At the r2SCAN meta-GGA level, cubic TiUK2O6 [Fm-3m, no. 225] shows a Vzz(K) of 0.00 ×10²¹ V/m², a Vzz(U) of 0.00 ×10²¹ V/m², a Vzz(Ti) of 0.00 ×10²¹ V/m², a Vzz(O) of 2.84 ×10²¹ V/m², an O quadrupolar asymmetry parameter ηQ of 0.00 and a magnitude of the O quadrupole coupling constant of 1.76 MHz.
According to r²SCAN+rVV10, KHg2AlSe4 [I222] has an E above hull of 26 meV/atom, an atomisation energy per atom of 2.89 eV per atom, a ρ of 5.69 g/cc and a formation energy with SOC of -0.775 eV per atom.
At the r2SCAN meta-GGA level, rhombohedral HfCu2Br6 [R-3, no. 148] shows an ε(0) of 8.3.
According to HSE06 + spin-orbit coupling, the MgS0.1875Se0.8125/InAs0.625P0.375 heterojunction grown on InAs0.625P0.375(110) has a VBO (MgS0.1875Se0.8125 − InAs0.625P0.375) of -1.66 eV, a computed band gap Eg of MgS0.1875Se0.8125 of 3.36 eV and a computed band gap Eg of InAs0.625P0.375 of 0.673 eV.
According to r²SCAN+rVV10, orthorhombic Bi2CaS4 [Pnma, no. 62] has a Vzz(Ca) of 0.88 ×10²¹ V/m², a Ca quadrupolar asymmetry parameter ηQ of 0.60, a magnitude of the Ca quadrupole coupling constant of 0.867 MHz and a highest Ca NQR frequency of 0.179 MHz.
According to r²SCAN+U, rhombohedral NiMn2V3P6O24 [R3, no. 146] has a Pugh's ductility index (B/G) of 2.40, a longitudinal wave velocity of 7.87 km s⁻¹, a S-wave velocity VS of 4.08 km s⁻¹, an average sound speed v_avg of 4.56 km s⁻¹, a Debye temperature TD of 592 K and a minimum lattice thermal conductivity of 1.7 W/mK.
According to r²SCAN+D4, orthorhombic ordered In0.2Ga0.8Sb [Imm2, no. 44] has a strong optical absorption onset E_onset at 10 μm⁻¹ of 1.547 eV, a reflectance at 589 nm of 42.85 %, a refractive index n (λ = 193 nm) of 0.809 and an Im(ñ) at 193 nm of 2.295.
At the r²SCAN+rVV10 level, the (0001) face of rhombohedral BaCl2 (barium dichloride) [R-3m, no. 166] shows a surface energy per unit area of 0.24 J m⁻².
According to MACE-MPA-0 (machine-learned potential), hexagonal RuMg3 [P6_3/mmc, no. 194] has a softest optical mode frequency at q = 0 (negative if unstable) of 73.76 1/cm.
According to PET-OMAD-S (machine-learned potential), orthorhombic AuRb3Br2 [Immm, no. 71] has a softest optical mode frequency at q = 0 (negative if unstable) of 34.66 1/cm.
At the DFT (PBEsol) level, Cd2Si2P3As [C2] shows a vt (polycrystal) of 2.974 km s⁻¹ and a Debye temperature derived from elastic moduli of 354.7 K.
At the DFT (PBEsol) level, Ti2Ag [P2/m] shows a unit cell dimension a of 3.965 Å, a b-axis lattice constant of 4.134 Å, a unit-cell edge length c of 6.322 Å, a ρ of 6.873 g/cc, a mean nearest-neighbour distance of 2.807 Å and an avg. distance from Ti to its 12 NNs of 2.854 Å.